Formula, Space group, System, Functional, Remark, Result
calciotantite (CaTa4O11), -, electron carriers, r²SCAN + spin-orbit coupling, -, Seebeck coefficient at 300 K (doping 1e+18 per cm³) -638 μV/K; Seebeck coefficient at 300 K (doping 1e+19 per cm³) -441 μV/K; Seebeck coefficient at 300 K (doping 1e+20 per cm³) -249 μV/K; Seebeck coefficient at 300 K (doping 1e+21 per cm³) -85 μV/K
NaCuTiS3, "Pnma, orthorhombic", electron carriers, r²SCAN + spin-orbit coupling, "The undoped crystal's own electrons and holes change the coefficient by 10 μV/K or more up to 10¹⁸ per cm³ at 300 K, up to 10²⁰ at 600 K and up to 10²⁰ at 900 K, and the second set's often at heavier doping and lower temperature too. Those values, of which some even have their sign reversed, hang on the gap, and on giving electrons and holes the same relaxation time. r2SCAN usually makes a gap too narrow. HSE06 gives these bands a gap of 0.96 eV", Seebeck coefficient at 300 K (doping 1e+18 per cm³) -375 μV/K; Seebeck coefficient at 300 K (doping 1e+19 per cm³) -431 μV/K; Seebeck coefficient at 300 K (doping 1e+20 per cm³) -238 μV/K; Seebeck coefficient at 300 K (doping 1e+21 per cm³) -52 μV/K
Pb3O4, "Pbam, orthorhombic", electron carriers, HSE06 + spin-orbit coupling, -, Seebeck coefficient at 300 K (doping 1e+18 per cm³) -465 μV/K; Seebeck coefficient at 300 K (doping 1e+19 per cm³) -270 μV/K; Seebeck coefficient at 300 K (doping 1e+20 per cm³) -105 μV/K; Seebeck coefficient at 300 K (doping 1e+21 per cm³) -29 μV/K
α-PbO2-type SnO2, "Pbcn, orthorhombic", electron carriers, HSE06 + spin-orbit coupling, -, Seebeck coefficient at 300 K (doping 1e+18 per cm³) -301 μV/K; Seebeck coefficient at 300 K (doping 1e+19 per cm³) -126 μV/K; Seebeck coefficient at 300 K (doping 1e+20 per cm³) -32 μV/K
barite-type BaCrO4, -, hole transport, r²SCAN + spin-orbit coupling, "The holes are so heavy that they may hop rather than move in bands, which the calculation assumes", Seebeck coefficient at 300 K (doping 1e+18 per cm³) 734 μV/K; Seebeck coefficient at 300 K (doping 1e+19 per cm³) 536 μV/K; Seebeck coefficient at 300 K (doping 1e+20 per cm³) 338 μV/K; Seebeck coefficient at 300 K (doping 1e+21 per cm³) 149 μV/K
DyAlO3 perovskite, -, hole transport, r²SCAN + spin-orbit coupling, -, Seebeck coefficient at 300 K (doping 1e+18 per cm³) 644 μV/K; Seebeck coefficient at 300 K (doping 1e+19 per cm³) 448 μV/K; Seebeck coefficient at 300 K (doping 1e+20 per cm³) 267 μV/K; Seebeck coefficient at 300 K (doping 1e+21 per cm³) 137 μV/K
YAlTiO5, "Pbam, orthorhombic", hole transport, HSE06 + spin-orbit coupling, "The holes are so heavy that they may hop rather than move in bands, which the calculation assumes", Seebeck coefficient at 300 K (doping 1e+18 per cm³) 761 μV/K; Seebeck coefficient at 300 K (doping 1e+19 per cm³) 563 μV/K; Seebeck coefficient at 300 K (doping 1e+20 per cm³) 366 μV/K; Seebeck coefficient at 300 K (doping 1e+21 per cm³) 174 μV/K
Ba3Mg2Cu2P4, "P-3m1, trigonal", electron carriers, r²SCAN + spin-orbit coupling, "The undoped crystal's own electrons and holes change the coefficient by 10 μV/K or more up to 10¹⁸ per cm³ at 300 K, up to 10¹⁹ at 600 K and up to 10²⁰ at 900 K, and the second set's often at heavier doping and lower temperature too. Those values, of which some even have their sign reversed, hang on the gap, and on giving electrons and holes the same relaxation time. r2SCAN usually makes a gap too narrow. HSE06 gives these bands a gap of 0.72 eV", Seebeck coefficient at 300 K (doping 1e+18 per cm³) -446 μV/K; Seebeck coefficient at 300 K (doping 1e+19 per cm³) -363 μV/K; Seebeck coefficient at 300 K (doping 1e+20 per cm³) -170 μV/K; Seebeck coefficient at 300 K (doping 1e+21 per cm³) -40 μV/K
Sr4P2Te, "Fd-3m, cubic", electron carriers, HSE06 + spin-orbit coupling, -, Seebeck coefficient at 300 K (doping 1e+18 per cm³) -382 μV/K; Seebeck coefficient at 300 K (doping 1e+19 per cm³) -194 μV/K; Seebeck coefficient at 300 K (doping 1e+20 per cm³) -63 μV/K
CaHgO2, R-3m, electrons, HSE06 + spin-orbit coupling, -, Seebeck coefficient at 300 K (doping 1e+18 per cm³) -599 μV/K; Seebeck coefficient at 300 K (doping 1e+19 per cm³) -402 μV/K; Seebeck coefficient at 300 K (doping 1e+20 per cm³) -210 μV/K; Seebeck coefficient at 300 K (doping 1e+21 per cm³) -65 μV/K
layered LiRhO2, -, electron carriers, HSE06 + spin-orbit coupling, -, Seebeck coefficient at 300 K (doping 1e+18 per cm³) -667 μV/K; Seebeck coefficient at 300 K (doping 1e+19 per cm³) -469 μV/K; Seebeck coefficient at 300 K (doping 1e+20 per cm³) -275 μV/K; Seebeck coefficient at 300 K (doping 1e+21 per cm³) -108 μV/K
wurtzite-stannite Ag2HgSnS4, -, electron carriers, r²SCAN + spin-orbit coupling, "The undoped crystal's own electrons and holes change the coefficient by 10 μV/K or more up to 10¹⁸ per cm³ at 600 K and up to 10¹⁹ at 900 K, and the second set's often at heavier doping and lower temperature too. Those values hang on the gap, and on giving electrons and holes the same relaxation time. r2SCAN usually makes a gap too narrow. HSE06 gives these bands a gap of 1.04 eV", Seebeck coefficient at 300 K (doping 1e+18 per cm³) -200 μV/K; Seebeck coefficient at 300 K (doping 1e+19 per cm³) -70 μV/K; Seebeck coefficient at 300 K (doping 1e+20 per cm³) -24 μV/K
rock-salt BaS, Fm-3m, holes, r²SCAN + spin-orbit coupling, -, Seebeck coefficient at 300 K (doping 1e+18 per cm³) 624 μV/K; Seebeck coefficient at 300 K (doping 1e+19 per cm³) 429 μV/K; Seebeck coefficient at 300 K (doping 1e+20 per cm³) 251 μV/K; Seebeck coefficient at 300 K (doping 1e+21 per cm³) 126 μV/K
pyrochlore Pt2In2O7, -, electron carriers, HSE06 + spin-orbit coupling, -, Seebeck coefficient at 300 K (doping 1e+18 per cm³) -377 μV/K; Seebeck coefficient at 300 K (doping 1e+19 per cm³) -182 μV/K
CaPtP, "Pmc21, orthorhombic", electron carriers, r²SCAN + spin-orbit coupling, "The undoped crystal's own electrons and holes change the coefficient by 10 μV/K or more up to 10²⁰ per cm³ at 300 K, up to 10²⁰ at 600 K and up to 10²¹ at 900 K, and the second set's often at heavier doping and lower temperature too. Those values hang on the overlap, and on giving electrons and holes the same relaxation time. r2SCAN can close a real gap. HSE06 gives these bands no gap", Seebeck coefficient at 300 K (doping 1e+18 per cm³) -23 μV/K; Seebeck coefficient at 300 K (doping 1e+19 per cm³) -25 μV/K; Seebeck coefficient at 300 K (doping 1e+20 per cm³) -35 μV/K; Seebeck coefficient at 300 K (doping 1e+21 per cm³) -49 μV/K
Mg4P6ON12, "I-43m, cubic", electron carriers, HSE06 + spin-orbit coupling, -, Seebeck coefficient at 300 K (doping 1e+18 per cm³) -433 μV/K; Seebeck coefficient at 300 K (doping 1e+19 per cm³) -240 μV/K; Seebeck coefficient at 300 K (doping 1e+20 per cm³) -85 μV/K; Seebeck coefficient at 300 K (doping 1e+21 per cm³) -26 μV/K
Ca2ZnF6, "P21/c, monoclinic", hole transport, HSE06 + spin-orbit coupling, "The holes are so heavy that they may hop rather than move in bands, which the calculation assumes", Seebeck coefficient at 300 K (doping 1e+18 per cm³) 817 μV/K; Seebeck coefficient at 300 K (doping 1e+19 per cm³) 619 μV/K; Seebeck coefficient at 300 K (doping 1e+20 per cm³) 420 μV/K; Seebeck coefficient at 300 K (doping 1e+21 per cm³) 218 μV/K
SrY2GeN4, "Cmcm, orthorhombic", electron carriers, HSE06 + spin-orbit coupling, -, Seebeck coefficient at 300 K (doping 1e+18 per cm³) -403 μV/K; Seebeck coefficient at 300 K (doping 1e+19 per cm³) -213 μV/K; Seebeck coefficient at 300 K (doping 1e+20 per cm³) -70 μV/K
CdC7H2O6·3H2O, "P1, triclinic", electron carriers, r²SCAN + spin-orbit coupling, "The electrons are so heavy that they may hop rather than move in bands, which the calculation assumes", Seebeck coefficient at 300 K (doping 1e+18 per cm³) -714 μV/K; Seebeck coefficient at 300 K (doping 1e+19 per cm³) -516 μV/K; Seebeck coefficient at 300 K (doping 1e+20 per cm³) -321 μV/K; Seebeck coefficient at 300 K (doping 1e+21 per cm³) -142 μV/K
K2O2, Cmce, electrons, HSE06 + spin-orbit coupling, -, Seebeck coefficient at 300 K (doping 1e+18 per cm³) -574 μV/K; Seebeck coefficient at 300 K (doping 1e+19 per cm³) -377 μV/K; Seebeck coefficient at 300 K (doping 1e+20 per cm³) -190 μV/K; Seebeck coefficient at 300 K (doping 1e+21 per cm³) -51 μV/K
Cs2PdI2Br4, I4/mmm, holes, HSE06 + spin-orbit coupling, -, Seebeck coefficient at 300 K (doping 1e+18 per cm³) 518 μV/K; Seebeck coefficient at 300 K (doping 1e+19 per cm³) 324 μV/K; Seebeck coefficient at 300 K (doping 1e+20 per cm³) 162 μV/K; Seebeck coefficient at 300 K (doping 1e+21 per cm³) 64 μV/K
alpha-SnSe, Pnma, holes, r²SCAN + spin-orbit coupling, "The undoped crystal's own electrons and holes change the coefficient by 10 μV/K or more up to 10¹⁸ per cm³ at 900 K, and the second set's often at heavier doping and lower temperature too. Those values hang on the gap, and on giving electrons and holes the same relaxation time. r2SCAN usually makes a gap too narrow. HSE06 gives these bands a gap of 1.01 eV", Seebeck coefficient at 300 K (doping 1e+18 per cm³) 487 μV/K; Seebeck coefficient at 300 K (doping 1e+19 per cm³) 293 μV/K; Seebeck coefficient at 300 K (doping 1e+20 per cm³) 131 μV/K; Seebeck coefficient at 300 K (doping 1e+21 per cm³) 28 μV/K
HfOSe, "P213, cubic", electron carriers, r²SCAN + spin-orbit coupling, -, Seebeck coefficient at 300 K (doping 1e+18 per cm³) -586 μV/K; Seebeck coefficient at 300 K (doping 1e+19 per cm³) -389 μV/K; Seebeck coefficient at 300 K (doping 1e+20 per cm³) -207 μV/K; Seebeck coefficient at 300 K (doping 1e+21 per cm³) -91 μV/K
Bi2GeS4, "R-3m, rhombohedral", electron carriers, HSE06 + spin-orbit coupling, -, Seebeck coefficient at 300 K (doping 1e+18 per cm³) -358 μV/K; Seebeck coefficient at 300 K (doping 1e+19 per cm³) -176 μV/K; Seebeck coefficient at 300 K (doping 1e+20 per cm³) -53 μV/K
HfGeO4, "I41/a, tetragonal", electron carriers, r²SCAN + spin-orbit coupling, -, Seebeck coefficient at 300 K (doping 1e+18 per cm³) -614 μV/K; Seebeck coefficient at 300 K (doping 1e+19 per cm³) -416 μV/K; Seebeck coefficient at 300 K (doping 1e+20 per cm³) -225 μV/K; Seebeck coefficient at 300 K (doping 1e+21 per cm³) -77 μV/K
Bi2Se3, "C2/m, monoclinic", hole transport, r²SCAN + spin-orbit coupling, "The undoped crystal's own electrons and holes change the coefficient by 10 μV/K or more up to 10¹⁹ per cm³ at 600 K and up to 10²⁰ at 900 K, and the second set's often at heavier doping and lower temperature too. Those values, of which some even have their sign reversed, hang on the gap, and on giving electrons and holes the same relaxation time. r2SCAN usually makes a gap too narrow. HSE06 gives these bands a gap of 0.57 eV", Seebeck coefficient at 300 K (doping 1e+18 per cm³) 563 μV/K; Seebeck coefficient at 300 K (doping 1e+19 per cm³) 368 μV/K; Seebeck coefficient at 300 K (doping 1e+20 per cm³) 190 μV/K; Seebeck coefficient at 300 K (doping 1e+21 per cm³) 61 μV/K
gittinsite (CaZrSi2O7), -, hole transport, HSE06 + spin-orbit coupling, -, Seebeck coefficient at 300 K (doping 1e+18 per cm³) 712 μV/K; Seebeck coefficient at 300 K (doping 1e+19 per cm³) 514 μV/K; Seebeck coefficient at 300 K (doping 1e+20 per cm³) 318 μV/K; Seebeck coefficient at 300 K (doping 1e+21 per cm³) 138 μV/K
Ge2SiO6, "C2/c, monoclinic", electron carriers, HSE06 + spin-orbit coupling, -, Seebeck coefficient at 300 K (doping 1e+18 per cm³) -402 μV/K; Seebeck coefficient at 300 K (doping 1e+19 per cm³) -211 μV/K; Seebeck coefficient at 300 K (doping 1e+20 per cm³) -68 μV/K
orthorhombic AgTaO3, Cmcm, holes, HSE06 + spin-orbit coupling, -, Seebeck coefficient at 300 K (doping 1e+18 per cm³) 672 μV/K; Seebeck coefficient at 300 K (doping 1e+19 per cm³) 476 μV/K; Seebeck coefficient at 300 K (doping 1e+20 per cm³) 302 μV/K; Seebeck coefficient at 300 K (doping 1e+21 per cm³) 178 μV/K
TlAgV2O6, "C2/c, monoclinic", electron carriers, r²SCAN + spin-orbit coupling, "The electrons are so heavy that they may hop rather than move in bands, which the calculation assumes", Seebeck coefficient at 300 K (doping 1e+18 per cm³) -782 μV/K; Seebeck coefficient at 300 K (doping 1e+19 per cm³) -584 μV/K; Seebeck coefficient at 300 K (doping 1e+20 per cm³) -385 μV/K; Seebeck coefficient at 300 K (doping 1e+21 per cm³) -184 μV/K
Sr2CaSnSe4, "P2/m, monoclinic", hole transport, r²SCAN + spin-orbit coupling, -, Seebeck coefficient at 300 K (doping 1e+18 per cm³) 472 μV/K; Seebeck coefficient at 300 K (doping 1e+19 per cm³) 281 μV/K; Seebeck coefficient at 300 K (doping 1e+20 per cm³) 137 μV/K; Seebeck coefficient at 300 K (doping 1e+21 per cm³) 70 μV/K
FeSn2(CN)6, "P-3, trigonal", electron carriers, r²SCAN + spin-orbit coupling, -, Seebeck coefficient at 300 K (doping 1e+18 per cm³) -697 μV/K; Seebeck coefficient at 300 K (doping 1e+19 per cm³) -499 μV/K; Seebeck coefficient at 300 K (doping 1e+20 per cm³) -303 μV/K; Seebeck coefficient at 300 K (doping 1e+21 per cm³) -121 μV/K